DFT results

GeTaF7 (P21, monoclinic) by r2SCAN+rVV10 and r2SCAN → strongest infrared line 465 cm-1, strongest infrared line's intensity 454 km/mol, total infrared intensity 3493 km/mol, highest polar longitudinal frequency 708 cm-1
C18H20CuN4O6 (P-1) by r2SCAN+rVV10 and HSE06 → strongest infrared line 2950 cm-1, strongest infrared line's intensity 9640 km/mol, total infrared intensity 18388 km/mol, highest polar longitudinal frequency 3211 cm-1
Ag2Sc2SnS6 (C2/m, monoclinic) by DFT (r2SCAN) → strongest infrared line 206 cm-1, strongest infrared line's intensity 2091 km/mol, total infrared intensity 5916 km/mol, highest polar longitudinal frequency 364 cm-1
TlGaSe2 (I4/mcm, tetragonal) by r2SCAN+rVV10 and r2SCAN → strongest infrared line 212 cm-1, strongest infrared line's intensity 401 km/mol, total infrared intensity 856 km/mol, highest polar longitudinal frequency 259 cm-1
SrCaZnP2 (Cmc21, orthorhombic) by DFT (r2SCAN) → strongest infrared line 295 cm-1, strongest infrared line's intensity 501 km/mol, total infrared intensity 2597 km/mol, highest polar longitudinal frequency 349 cm-1
ZnGaVO4 (C2/m) by r2SCAN+U and HSE06 → strongest infrared line 403 cm-1, strongest infrared line's intensity 1203 km/mol, total infrared intensity 4728 km/mol, highest polar longitudinal frequency 703 cm-1
chalcopyrite AgAlS2 (I-42d) by DFT (r2SCAN) → strongest infrared line 441 cm-1, strongest infrared line's intensity 564 km/mol, total infrared intensity 1471 km/mol, highest polar longitudinal frequency 492 cm-1
PbFeO(BO3) (Pnma, orthorhombic) by r2SCAN+U and HSE06 → strongest infrared line 1210 cm-1, strongest infrared line's intensity 1900 km/mol, total infrared intensity 7372 km/mol, highest polar longitudinal frequency 1310 cm-1
hexagonal Rb3Sb (P63/mmc, hexagonal) by r2SCAN+rVV10 and r2SCAN → strongest infrared line 97 cm-1, strongest infrared line's intensity 82.8 km/mol, total infrared intensity 254 km/mol, highest polar longitudinal frequency 109 cm-1
CoGa2F9 (C2/m, monoclinic) by r2SCAN+U and HSE06 → strongest infrared line 569 cm-1, strongest infrared line's intensity 957 km/mol, total infrared intensity 4279 km/mol, highest polar longitudinal frequency 707 cm-1
CsTbSiS4 (P212121, orthorhombic) by r2SCAN+rVV10 and r2SCAN → strongest infrared line 501 cm-1, strongest infrared line's intensity 402 km/mol, total infrared intensity 2156 km/mol, highest polar longitudinal frequency 588 cm-1
Be2Si2As3P (C2, monoclinic) by DFT (r2SCAN) → strongest infrared line 527 cm-1, strongest infrared line's intensity 487 km/mol, total infrared intensity 1985 km/mol, highest polar longitudinal frequency 575 cm-1
PrZnSbO (P4/nmm, tetragonal) by DFT (r2SCAN) → strongest infrared line 320 cm-1, strongest infrared line's intensity 1591 km/mol, total infrared intensity 3323 km/mol, highest polar longitudinal frequency 504 cm-1
In2VTe4 (P-3m1, trigonal) by r2SCAN+rVV10 and PBEsol+U → strongest infrared line 142 cm-1, strongest infrared line's intensity 428 km/mol, total infrared intensity 599 km/mol, highest polar longitudinal frequency 219 cm-1
Y2MnFeO6 (P21/c, monoclinic) by r2SCAN+U and HSE06 → strongest infrared line 346 cm-1, strongest infrared line's intensity 1151 km/mol, total infrared intensity 9725 km/mol, highest polar longitudinal frequency 707 cm-1
SrNiP2O7 (P21/c, monoclinic) by r2SCAN+U and HSE06 → strongest infrared line 1101 cm-1, strongest infrared line's intensity 1128 km/mol, total infrared intensity 7185 km/mol, highest polar longitudinal frequency 1206 cm-1